Simulation summary

CaFeCuC (P4/nmm, no. 129) | r2SCAN meta-GGA | d(log moment)/d(log volume) 8.84 | bulk modulus of elasticity 74.8 GPa
AgZn5 (Cmmm, no. 65), ε_biax = +1.2% in the (001) plane | r2SCAN meta-GGA | largest Zn–ligand distance in the first coordination shell 2.839 Å | lattice strain perpendicular to the (001) planes -1.204 %
GaOCl (Pmmn), at 300 K | r2SCAN+rVV10 | phonon frequency below which 50% of the heat is carried for a grain size of 100 nm 83 1/cm | phonon frequency below which 90% of the heat is carried for a grain size of 100 nm 269 1/cm
ordered SnHf0.5Zr0.5S3 (Pmc21, no. 26) | r2SCAN meta-GGA | CBM effective mass 0.78 mₑ
Sr2CaZn2P4 (C2/m, no. 12) | r2SCAN+rVV10 (remark: doubtful: it includes the strain energy of another functional's geometry) | enthalpy of mixing ΔH_mix from the C2/m end members Sr3Zn2P4 and Ca3Zn2P4 -11.40 meV atom⁻¹
diamond-cubic Ge (Fd-3m), Bi on Ge's site | r2SCAN with HSE06 band edges | donor level (0/+) above E_v 0.76 eV | donor level (0/+) below E_c 0.00 eV [experiment: Ge (Fd-3m): defect level below the conduction band = 12.75 meV (for Bi, donor, 1s(A1) ground state), defect level below the conduction band = 0.0128 eV (for Bi, donor, substitutional)]
V6WNb (P4/mmm, no. 123) | DFT (PBEsol) | DOS near E_F (about ±0.2 eV) 1.605 states/eV per atom
HfNb15 (Pm-3m, no. 221) | r2SCAN meta-GGA | V_zz(Hf) 0.00 ×10²¹ V/m²
SmEr3S6 (P21/m, no. 11), calculated at 300 K | r2SCAN meta-GGA | cubic anharmonic force as a percentage of the harmonic force at classical thermal displacements 17 | percentage of the inverse lifetime of heat-carrying phonons due to four-phonon collisions 4 | off-diagonal contribution to lattice thermal conductivity in percent 6
Ba3As4 (Fdd2) | r2SCAN+rVV10 and r2SCAN | largest thickness-shear coupling k² 0.2 % | largest effective transverse piezoelectric coefficient of a clamped film 0.06 C m⁻² | maximum piezoelectric energy-harvesting figure of merit (FOM) 0.02 GPa
FeRuO4 (I41md, no. 109) | r2SCAN+U | in-plane (ab) hole effective mass 1.4 mₑ | m*_h,∥c 1.8 mₑ
PtSi/N-terminated diamond(001) stack | r2SCAN with HSE06 band edges (remark: this method failed its lab check) | E_c − E_F at the interface 3.30 eV | E_F − E_v at the interface 2.00 eV
Bi2MnBr8 (C2/m, no. 12) | r2SCAN+U+rVV10 | CBM effective mass 0.67 mₑ
Ba2MnAlS5 (Cmc21, no. 36) | r2SCAN+rVV10 shifted to the HSE06 gap | calculated energy difference ΔE (absorption onset minus band gap) 0.03 eV | direct absorption onset at α = 10 μm⁻¹ 2.86 eV | α_dir(589 nm) 7.1 per μm | η_max of an ideal 0.5 μm thick solar cell (direct transitions only) 19.8 %
Ba2TiNb4O9 (P4/mmm, no. 123) | r2SCAN meta-GGA | bulk modulus B 195 GPa
VSbTe4 (C2/m, no. 12) | r2SCAN+rVV10 | resistivity × MFP, worst axis 65.5 ×10⁻¹⁶ Ω m² | transport spin polarization -37 %
LiSi2B (P42/nmc) | r2SCAN with spin–orbit coupling | intrinsic conductivity per unit relaxation time (σ/τ) at T = 900 K 0.0034 ×10¹⁸ per Ω m s
ordered Na0.5Li0.5AlTe2 (I-42m, no. 121) | r2SCAN+rVV10 | calculated bandgap 1.76 eV
CaHgI2 (R-3m, no. 166), ε_biax = +4.5% in the (11-20) plane | rev-vdW-DF2 | calculated direct band gap 3.440 eV
La2Zr2O5S2 (I4/mmm, no. 139) | r2SCAN meta-GGA | K/G 2.42 | longitudinal sound velocity v_L 6.25 km s⁻¹ | shear wave velocity 3.23 km s⁻¹ | average sound velocity 3.61 km s⁻¹ | θ_D 411 K | minimum phonon thermal conductivity 1.0 W/mK
La2FeN2 (I4/mmm, no. 139) | r2SCAN meta-GGA | maximum spin moment within an atomic sphere 2.38 μ_B
CaLaAgGa (F-43m, no. 216) | r2SCAN meta-GGA | absorption cross section per unit volume of a small sphere in water from 400 to 700 nm 25 μm²/μm³ | absorption cross section per unit volume of a small sphere in water from 700 to 1350 nm 7.0 μm²/μm³
Ba4As2Se (Fd-3m) | r2SCAN+rVV10 | mean net atomic charge of Ba from Bader analysis 1.33 e | mean net atomic charge of As from Bader analysis -1.91 e | mean net atomic charge of Se from Bader analysis -1.51 e
Ba2Cd(BO3)2 (100) surface (Ccce, no. 68) | r2SCAN meta-GGA | surface energy γ 0.32 J/m2
WCr2 (Fd-3m, no. 227) | DFT (PBEsol) | lowest q = 0 optical phonon frequency ν_opt (minus sign if imaginary) 95.27 1/cm
YGaMoO6 (P-31c) | r2SCAN meta-GGA | mean atomic volume 12.1 Å3/atom
Sr2Cr3As2O2 (I-4m2, no. 119), P = 12 GPa | MACE-MPA-0 (machine-learned potential) | mean atomic volume 15.3 Å3/atom
CaLaPt2 (Fm-3m, no. 225) | r2SCAN meta-GGA | CIELAB lightness 78 | CIE 1976 a* coordinate -3 | CIE b* 9 | chroma (C*_ab) 9
KNaSmNbO5 (P4/nmm, no. 129) | r2SCAN meta-GGA | electron density-of-states effective mass 0.87 mₑ | N_c at 300 K 2e+19 cm^-3 | ΔE to next CB 0.24 eV | valence-band hole effective mass 1.7 mₑ | effective hole mass for density of states calculations 3.1 mₑ | valence band effective density of states N_v at 300 K 1.4e+20 cm^-3
Cs3LaI6 (P42/m, no. 84), point defect Sr_La, 1 out of 4 | r2SCAN meta-GGA | a 10.69 Å | lattice parameter c 8.855 Å | avg. dopant–NN distance (6 neighbors) 3.255 Å | ΔV_atom/V_atom -0.167 %
YCu2Ge2 (I4/mmm, no. 139) | r2SCAN+rVV10 | width of the hyperbolic energy window 0.00 eV | C*_ab 4 | perceptual lightness L* 75 | CIELAB a* 4 | colour coordinate b* -1 | minimum ħω_p over polarizations 4.55 eV
Sr2Zr3O8 (C2/m, no. 12), point defect Ni_Zr, 4h position, fractional coordinates 0, 0.26, 0.5, optimal growth conditions for forming this defect | r2SCAN with HSE06 band edges (remark: further charges may be stable) | formation energy at the VBM for charge state -1 3.87 eV | formation energy at the VBM for charge state -2 6.41 eV